* Sc3Mg2Tc [P-3m1]: revTPSS net magnetic moment μ 0.00 μ_B/atom
* AlSbO3S [C2]: r²SCAN+rVV10 net magnetic moment μ 0.00 μ_B/atom